Calculated properties

Calculations on Co2NiSn4 (R-3m, no. 166) (cell parameters taken from Co2AgSn4) with MACE-MPA-0 (machine-learned potential) yield a lowest q = 0 optical phonon frequency ν_opt (minus sign if imaginary) of 72.19 cm⁻¹.
Calculations on Cu0.67Co0.22P0.11 glass with DFT-r2SCAN (remark: a learned potential made the glass; the alloy has partly unmixed; some cells are partly ordered; this method failed its lab check) yield a κ_lat at T = 300 K of 0.81 W m-1 K-1.
Calculations on Zr3Si4Se (Pmmn, no. 59) with DFT-r2SCAN yield a heat of formation of -0.93 eV atom⁻¹.
Calculations on HfZr2Ge2 (P4/mbm) with DFT-r2SCAN yield a Hf 5d PDOS per atom integrated over occupied states of 3.0, a DOS-weighted average of E − EF over occupied Hf 5d states of -1.55 eV, a Zr 4d PDOS per atom integrated over occupied states of 3.1, a DOS-weighted average of E − EF over occupied Zr 4d states of -1.91 eV, a Ge 4s PDOS per atom integrated over occupied states of 1.3 and a DOS-weighted average of E − EF over occupied Ge 4s states of -9.07 eV.
Calculations on SrRhBi (P21/c, no. 14) with r²SCAN+rVV10 yield a bare plasma frequency ωpl of 1.94 eV, a root-mean-square Fermi velocity of 3.96 ×10⁵ m/s, an electrical resistivity times electron MFP of 54.6 ×10⁻¹⁶ Ω m², a smallest principal plasma frequency of 1.45 eV, a ħω_p (max) of 2.32 eV and a figure of merit ρλ along the optimal transport axis of 39.5 ×10⁻¹⁶ Ω m².
Calculations on LiTl2CrF6 (Fm-3m) with DFT-r2SCAN yield a calculated density of 6.98 g/cc, a ΔE vs. competing phases of -7 meV/atom and a crystal binding energy relative to isolated atoms of 4.13 eV atom⁻¹.
With DFT-HSE06, we obtain for Al3GaO4 (C2, no. 5) ((001) plane strained biaxially by +1%) a longest center-to-vertex distance in the Al coordination polyhedron of 2.015 Å and an out-of-plane strain ε⊥ for the (001) orientation of -0.092 %.
Calculations on Mg3Ru (I4/mmm, no. 139) with DFT-HSE06 yield a DOS within ~0.2 eV of EF of 0.450 states/eV per atom.
With DFT-r2SCAN, we obtain for La4Pt3Cu (Pmm2, no. 25) a zz component of the Cu electric-field-gradient tensor in its principal axis system of 4.28 ×10²¹ V/m², a copper electric field gradient (EFG) asymmetry parameter of 0.36, a Cu quadrupolar coupling magnitude of 22.7 MHz and a max. NQR freq. (Cu) of 11.6 MHz.
Calculations on Cu3AgCl4 (I-42m, no. 121) with HISS yield a theoretical band-gap energy of 2.90 eV.
With HSE06 with spin–orbit coupling, we obtain for Hg0.625Zn0.1875Cd0.1875S0.125Se0.875/Hg0.125Cd0.875S0.0625Se0.875Te0.0625 on GaSb(001) a barrier height for electrons going from Hg0.625Zn0.1875Cd0.1875S0.125Se0.875 to Hg0.125Cd0.875S0.0625Se0.875Te0.0625 of 0.501 eV, a barrier height for holes going from Hg0.625Zn0.1875Cd0.1875S0.125Se0.875 to Hg0.125Cd0.875S0.0625Se0.875Te0.0625 of 0.161 eV, a theoretical Eg(Hg0.625Zn0.1875Cd0.1875S0.125Se0.875) of 0.429 eV and a theoretical Eg(Hg0.125Cd0.875S0.0625Se0.875Te0.0625) of 1.091 eV.
Calculations on SnSi5C2 (Pmm2, no. 25) with vdW-DF-cx yield a heat of formation of 0.45 eV atom⁻¹.
Calculations on LaAl2 (P63/mmc, no. 194) with DFT-r2SCAN yield a g(EF) of 0.74 per eV per atom.
With r²SCAN+rVV10, we obtain for MgGe3Te4 (R3m, no. 160) a net magnetization of 0.00 μB per atom.
Calculations on amorphous Ta66Zr22Si12 oxide with r²SCAN+rVV10 (remark: a learned potential made the glass) yield a mass density (ρ) of 6.507 g/cc, a modulus of elasticity in tension of 87.156 GPa, a mean cation coordination number of 5.549, an average bond length d_avg of 1.965 Å and a ΔE_form of -3.130 eV atom⁻¹.
Experimentally, unstrained TiRh3 (Pm-3m) has a band gap of 0 eV (a metal, no gap). Calculations on L12 TiRh3 (uniaxial strain ∥ [111]: -3%) with MS2 yield a theoretical band-gap energy of 0.00 eV.
Calculations on La5CrPb3 (P-62m, no. 189) with DFT-r2SCAN yield a maximum spin moment within an atomic sphere of 3.76 Bohr magnetons and an energy by which the best altermagnetic configuration is favored over the best non-altermagnetic one of -114 meV per magnetic atom.
Calculations on α-SnS ((001) plane strained biaxially by -1.5%) with MACE-MPA-0 (machine-learned potential) (remark: without LO-TO splitting) yield a highest optical phonon frequency at Γ of 279 cm⁻¹.
Calculations on Fe2CoNi4(11-20) surface (R3m, no. 160) (6.2-Å-thick slab) with DFT-PBEsol yield a workfunction of 4.49 eV.
Calculations on tongbaite (Cr3C2) with DFT-r2SCAN yield a maximum spin moment within an atomic sphere of 1.46 Bohr magnetons and an energy by which the best altermagnetic configuration is favored over the best non-altermagnetic one of -40 meV per magnetic atom.
Calculations on MgZn2Sb3 (P21/c) (temperature: 600, bands: hse06, carriers: holes, doping: 19) with r²SCAN's bands fitted to HSE06's (with spin-orbit coupling) yield a band gap used in the calculation (HSE06 with spin-orbit coupling) of 0.74 eV.
With rVV10, we obtain for HfZr2S2Te3Se (P1, no. 1) (Cm configuration, 44% heteroatomic pairs) a DOS within ~0.4 eV of EF of 0.244 states/eV per atom.
Calculations on LaInCu2O4 (P-3m1, no. 164) with SevenNet-l3i5+D3(BJ) (machine-learned potential) yield a shear modulus (VRH average) of 21.42 GPa, an aggregate Young's modulus Y (VRH) of 60.29 GPa, an elastic constant C11 of 129.1 GPa, an elastic constant C12 of 73.34 GPa, an elastic constant C13 of 92.42 GPa and an elastic constant C33 of 272.4 GPa.
Calculations on Ti2CrPt9 (P4/mmm, no. 123) with DFT-r2SCAN yield a site-projected magnetic moment of Ti of 0.08 Bohr magnetons and a site-projected magnetic moment of Cr of 3.38 Bohr magnetons.
With DFT-r2SCAN, we obtain for Ba2PdIr3O12 (R-3m, no. 166) a zz component of the Ba electric-field-gradient tensor in its principal axis system of 1.26 ×10²¹ V/m², a barium electric field gradient (EFG) asymmetry parameter of 0.38, a Ba quadrupolar coupling magnitude of 7.21 MHz and a max. NQR freq. (Ba) of 3.69 MHz.
With DFT-r2SCAN, we obtain for triclinic Ca5(AsO4)3F apatite(101) surface (a half-occupied layer of O termination above Ca, a half-occupied layer of O and O) a surface formation energy of 0.85 J/m².
With DFT-HSE06, we obtain for Nb_Hf–F_O in monoclinic HfO2 (remark: some electrons of F_O–Nb_Hf(-3) may be the host's own) a pairing energy for F_O′ + Nb_Hf′ + e⁻ -> (F_O-Nb_Hf)′′′ (energy cost of separating the pair) of 0.58 eV.
Calculations on Mg2CdZn2Se5(100) surface (I-4m2, no. 119) (6.2-Å-thick slab) with r²SCAN+D4 yield a theoretical band-gap energy of 2.25 eV.
Calculations on Ba3In2TeO9 (Immm, no. 71) with DFT-r2SCAN yield a zz component of the Te electric-field-gradient tensor in its principal axis system of 0.96 ×10²¹ V/m² and a tellurium electric field gradient (EFG) asymmetry parameter of 0.67.
With HSE06 with spin–orbit coupling, we obtain for n-type conduction in Y2Ti2O5S2 (I4/mmm, no. 139) a Seebeck coefficient at 900 K and a carrier concentration of 1e+18 cm⁻³ of -667 μV K⁻¹, a Seebeck coefficient at 900 K and a carrier concentration of 1e+19 cm⁻³ of -469 μV K⁻¹, a Seebeck coefficient at 900 K and a carrier concentration of 1e+20 cm⁻³ of -271 μV K⁻¹ and a Seebeck coefficient at 900 K and a carrier concentration of 1e+21 cm⁻³ of -87 μV K⁻¹.
With DFT-r2SCAN, we obtain for Ba3Sr2InAl5 (P-6m2, no. 187) a zz component of the Sr electric-field-gradient tensor in its principal axis system of -3.02 ×10²¹ V/m², a strontium electric field gradient (EFG) asymmetry parameter of 0.00, a Sr quadrupolar coupling magnitude of 22.3 MHz and a max. NQR freq. (Sr) of 3.72 MHz.
Calculations on MnPtSe4 (P2/m, no. 10) with r²SCAN+rVV10 yield a C44 of 46.3 GPa, a C55 of 14.3 GPa, a C66 of 12.7 GPa, a C15 of 0.2 GPa, a C25 of 9.1 GPa and a C35 of -9.2 GPa.